Simulation summary

SevenNet-l3i5 (machine-learned potential) gives Pb₃Ge₅ [#21] a cell volume V (Z = 2) of 397.1 Å³. HSE gives monoclinic Ga₂O₃ a cell volume V (Z = 4) of 210.7 Å³. r²SCAN+D3(BJ) gives Nb₃Ta₂Mo [#38] a cell volume V of 207.3 Å³ and a number of atoms in the cell of 12. r²SCAN gives Ni₃Fe [#194] a cell volume V (Z = 2) of 86.67 Å³. B3LYP predicts that jeppeite (K₂Ti₆O₁₃) has a cell volume V (Z = 2) of 543.1 Å³ and a volume per atom of 12.93 Å³. r²SCAN+rVV10+SOC predicts that Mg₂Zr₂Cd [#139] has a cell volume V (10 atoms) of 216.7 Å³. MEAM (force field) predicts that Mn₃FeCo₂Ni₆ [#25] has a cell volume V (Z = 1) of 136.7 Å³ and a volume per atom of 11.39 Å³. HSE gives tetragonal Cu₃AsS₄ a cell volume V (Z = 2) of 295.4 Å³.